DFT results

[DFT (r2SCAN)] Cu2AuZn5 in Fmmm: colour parameter L* = 88, CIE 1976 a* coordinate = -1, b* = 4, C*_ab = 4